Calculated properties

ilmenite-type LiNbO3 in R-3, C on O's site | r2SCAN with HSE06 band edges | ZPL position for hole capture by a center of charge -2: 3.33 eV | lattice relaxation energy for hole capture by the -2 charge state: 1.06 eV | average phonon energy for hole capture in charge state -2: 70 meV | lower-bound estimate of the Huang–Rhys parameter S for hole trapping in charge state -2: 15.1 | classical barrier for nonradiative hole capture in charge state -2: 1.22 eV | vertical emission energy for radiative hole capture by the -2 state: 2.27 eV
Zn$_4$P$_6$ON$_{12}$ in I$\bar{4}$3m, #217, N-on-O antisite defect | r2SCAN with HSE06 band edges (remark: further charges may be stable) | ZPL of the conduction-band-to-defect transition (initial charge state 0): 3.64 eV | structural relaxation energy after a defect of charge 0 captures an electron: 0.79 eV | mean energy of the phonons coupled to electron capture by a center of charge 0: 51 meV | Huang–Rhys factor S (lower bound, electron capture, q = 0): 15.4 | classical energy barrier to non-radiative electron capture by the defect in charge state 0: 2.59 eV | free-to-bound emission peak (radiative electron capture, initial q = 0): 2.86 eV
RhSbS3 in Pnma, Te on Sb's site | r2SCAN with HSE06 band edges (remark: further charges may be stable) | ZPL position for hole capture by a center of charge -1: 0.66 eV | lattice relaxation energy for hole capture by the -1 charge state: 0.30 eV | average phonon energy for hole capture in charge state -1: 17 meV | lower-bound estimate of the Huang–Rhys parameter S for hole trapping in charge state -1: 17.7 | classical barrier for nonradiative hole capture in charge state -1: 0.11 eV | vertical emission energy for radiative hole capture by the -1 state: 0.36 eV
CuAu-ordered Ga$_2$AsP in P$\bar{4}$m2, #115, Ce replacing Ga | r2SCAN with HSE06 band edges | ZPL of the conduction-band-to-defect transition (initial charge state +1): 1.59 eV | structural relaxation energy after a defect of charge +1 captures an electron: 0.19 eV | mean energy of the phonons coupled to electron capture by a center of charge +1: 20 meV | Huang–Rhys factor S (lower bound, electron capture, q = +1): 9.7 | classical energy barrier to non-radiative electron capture by the defect in charge state +1: 2.49 eV | free-to-bound emission peak (radiative electron capture, initial q = +1): 1.39 eV
LiTa3O8 in C2/c, Mg on Li's site | r2SCAN with HSE06 band edges (remark: further charges may be stable) | ZPL position for hole capture by a center of charge 0: 4.68 eV
brannerite-type zinc metavanadate in C2/m, #12, vanadium self-interstitial | r2SCAN with HSE06 band edges (remark: further charges may be stable) | ZPL position for hole capture by a center of charge +2: 1.96 eV | lattice relaxation energy for hole capture by the +2 charge state: 0.38 eV | average phonon energy for hole capture in charge state +2: 76 meV | classical barrier for nonradiative hole capture in charge state +2: 1.64 eV | vertical emission energy for radiative hole capture by the +2 state: 1.58 eV | luminescence band width at 300 K for capture of a hole by the defect with charge +2: 0.42 eV
Ba$_2$ScO$_3$F in I4mm, #107, vacant Sc site | r2SCAN with HSE06 band edges | ZPL of the conduction-band-to-defect transition (initial charge state -2): 3.12 eV | structural relaxation energy after a defect of charge -2 captures an electron: 0.75 eV | mean energy of the phonons coupled to electron capture by a center of charge -2: 32 meV | Huang–Rhys factor S (lower bound, electron capture, q = -2): 23.6 | classical energy barrier to non-radiative electron capture by the defect in charge state -2: 1.88 eV | free-to-bound emission peak (radiative electron capture, initial q = -2): 2.37 eV
B6As in R-3m, Sn on As's site | r2SCAN with HSE06 band edges (remark: further charges may be stable) | ZPL of the conduction-band-to-defect transition (initial charge state 0): 2.13 eV | structural relaxation energy after a defect of charge 0 captures an electron: 0.19 eV | mean energy of the phonons coupled to electron capture by a center of charge 0: 92 meV | Huang–Rhys factor S (lower bound, electron capture, q = 0): 2.1 | classical energy barrier to non-radiative electron capture by the defect in charge state 0: 4.89 eV | free-to-bound emission peak (radiative electron capture, initial q = 0): 1.94 eV
C10Cl8 in P21/c, interstitial H | r2SCAN+rVV10 with HSE06 band edges | ZPL position for hole capture by a center of charge -1: 1.53 eV
tricalcium tungstate in R$\bar{3}$, #148, C replacing O, site 18f at 0.03 0.19 0.4 | r2SCAN with HSE06 band edges (remark: further charges may be stable) | ZPL position for hole capture by a center of charge +1: 2.78 eV | lattice relaxation energy for hole capture by the +1 charge state: 1.29 eV | average phonon energy for hole capture in charge state +1: 68 meV | lower-bound estimate of the Huang–Rhys parameter S for hole trapping in charge state +1: 19.0 | vertical emission energy for radiative hole capture by the +1 state: 1.49 eV
MgMoTeO6 in P21212, interstitial O | r2SCAN+rVV10 with HSE06 band edges | ZPL of the conduction-band-to-defect transition (initial charge state -1): 2.25 eV | structural relaxation energy after a defect of charge -1 captures an electron: 2.06 eV | mean energy of the phonons coupled to electron capture by a center of charge -1: 49 meV | Huang–Rhys factor S (lower bound, electron capture, q = -1): 42.4 | classical energy barrier to non-radiative electron capture by the defect in charge state -1: 0.00 eV
MgMo$_3$S$_4$ in P$\bar{1}$, #2, vacant Mo site, site 2i at 0.46 0.1 0.77 | r2SCAN with HSE06 band edges (remark: further charges may be stable) | ZPL of the conduction-band-to-defect transition (initial charge state 0): 1.06 eV | structural relaxation energy after a defect of charge 0 captures an electron: 0.13 eV | mean energy of the phonons coupled to electron capture by a center of charge 0: 27 meV | Huang–Rhys factor S (lower bound, electron capture, q = 0): 4.8 | classical energy barrier to non-radiative electron capture by the defect in charge state 0: 1.70 eV | free-to-bound emission peak (radiative electron capture, initial q = 0): 0.93 eV
diamond-cubic germanium, Se substitutional | r2SCAN with HSE06 band edges (remark: further charges may be stable) | ZPL position for hole capture by a center of charge 0: 0.50 eV | lattice relaxation energy for hole capture by the 0 charge state: 0.10 eV | average phonon energy for hole capture in charge state 0: 22 meV | lower-bound estimate of the Huang–Rhys parameter S for hole trapping in charge state 0: 4.7 | classical barrier for nonradiative hole capture in charge state 0: 0.37 eV | vertical emission energy for radiative hole capture by the 0 state: 0.39 eV
4H-SiC in P63mc, Mn on C's site, site 2a at 0 0 0.19 | r2SCAN with HSE06 band edges | ZPL of the conduction-band-to-defect transition (initial charge state +2): 1.80 eV | structural relaxation energy after a defect of charge +2 captures an electron: 0.63 eV | free-to-bound emission peak (radiative electron capture, initial q = +2): 1.17 eV | 300 K emission peak width (FWHM) for capture of a CBM electron by the +2 charge state: 0.49 eV
ScPSe$_3$S in P$\bar{1}$, #2, Br replacing Se, site 2i at 0.41 0.26 0.37 | r2SCAN+rVV10 with HSE06 band edges | ZPL position for hole capture by a center of charge 0: 1.21 eV | lattice relaxation energy for hole capture by the 0 charge state: 0.55 eV | average phonon energy for hole capture in charge state 0: 19 meV | lower-bound estimate of the Huang–Rhys parameter S for hole trapping in charge state 0: 29.4 | classical barrier for nonradiative hole capture in charge state 0: 0.20 eV | vertical emission energy for radiative hole capture by the 0 state: 0.66 eV
Bi$_{12}$GeO$_{20}$ in I23, #197, Pb replacing Bi | r2SCAN with HSE06 band edges (remark: further charges may be stable) | ZPL of the conduction-band-to-defect transition (initial charge state 0): 2.73 eV | structural relaxation energy after a defect of charge 0 captures an electron: 0.79 eV | mean energy of the phonons coupled to electron capture by a center of charge 0: 48 meV | Huang–Rhys factor S (lower bound, electron capture, q = 0): 16.2 | classical energy barrier to non-radiative electron capture by the defect in charge state 0: 1.20 eV | free-to-bound emission peak (radiative electron capture, initial q = 0): 1.94 eV